crystal	symmetry	functional	remark	result
YTaBr<sub>7</sub>Cl	P1, #1	DFT-LDA	doubtful: the cell may not be fully relaxed	unit cell volume (10 atoms) 276.0 Å³
Tl (thallium)	P6<sub>3</sub>/mmc, #194	LAK	-	unit cell volume 71.38 Å³; number of atoms in the cell 2
Al<sub>4</sub>Sb<sub>2</sub>AsBi	I-42m, #121	PET-OMAD-S (machine-learned potential)	-	unit cell volume 898.0 Å³; number of atoms in the cell 32
Mg<sub>26</sub>SnAs<sub>18</sub>	R-3m, #166	r2SCAN+rVV10	-	unit cell volume (hexagonal axes, 135 atoms) 2876 Å³
BeZn<sub>3</sub>S<sub>4</sub>	P-43m, #215	DFT (PBE)	-	unit cell volume 148.9 Å³; number of atoms in the cell 8
LiBiI<sub>4</sub>	Imma, #74	DFT (PBE)	-	unit cell volume (Z = 4) 980.3 Å³
LiZn8GaSe2S8	P21	r2SCAN+rVV10	-	unit cell volume 799.6 Å³; number of atoms in the cell 40
(NH4)3Ti4O6F7	C2	r2SCAN+rVV10	-	unit cell volume 505.0 Å³; number of formula units Z 2; volume per atom 7.890 Å³
Ga<sub>3</sub>AsSb<sub>2</sub>	I-4m2, #119	DFT (PBE)	-	unit cell volume (12 atoms) 339.8 Å³
SrFeRuO6	P312	PET-OMat-S (machine-learned potential)	-	unit cell volume (9 atoms) 126.2 Å³
beta-PbO	Pbcm	vdW-DF-cx	-	unit cell volume 152.2 Å³; number of atoms in the cell 8
Ti<sub>5</sub>Ni<sub>4</sub>Al	P4/mmm, #123	MACE-MPA-0 (machine-learned potential)	-	unit cell volume 142.0 Å³; number of atoms in the cell 10; volume per atom 14.20 Å³
LiRaF<sub>3</sub>	Pm-3m, #221	DFT (r2SCAN)	-	unit cell volume 67.65 Å³; number of formula units Z 1; volume per atom 13.53 Å³
Ca<sub>2</sub>Pd<sub>2</sub>Al<sub>4</sub>SiGe	Amm2, #38	DFT (PBEsol)	-	unit cell volume (20 atoms) 369.0 Å³
BeLi<sub>2</sub>SnS<sub>4</sub>	I-4, #82	optB88-vdW	-	unit cell volume (16 atoms) 317.3 Å³
SrAu3Ge	P4/nmm	DFT (r2SCAN)	-	unit cell volume (10 atoms) 221.3 Å³; volume per atom 22.13 Å³
Cs<sub>2</sub>FeO<sub>4</sub> (cesium ferrate)	Pnma, #62	r2SCAN+U	-	unit cell volume 587.4 Å³; number of atoms in the cell 28
Li3PS4	P-43m	r2SCAN+rVV10	-	unit cell volume 208.0 Å³; number of atoms in the cell 8
Cd2Be2S3Te	P3m1	MACE-MPA-0 (machine-learned potential)	-	unit cell volume 172.5 Å³; number of formula units Z 1
HNiO<sub>2</sub>	Pmn2<sub>1</sub>, #31	rev-vdW-DF2	-	unit cell volume (8 atoms) 66.18 Å³; volume per atom 8.273 Å³
NaAgBr<sub>2</sub>	R-3m, #166	DFT (PBE)	-	unit cell volume (hexagonal axes) 314.9 Å³; number of atoms in the cell 12; volume per atom 26.24 Å³
Ca2Ir4ZnSi3	P-4m2	TM	-	unit cell volume (10 atoms) 167.0 Å³; volume per atom 16.70 Å³
MoVS<sub>2</sub>Se<sub>2</sub>	P3m1, #156	PBE+D3(BJ)	-	unit cell volume 108.6 Å³; number of atoms in the cell 6
AlB<sub>7</sub>As<sub>8</sub>	Imm2, #44	PBE+D3(BJ)	-	unit cell volume 596.2 Å³; number of atoms in the cell 32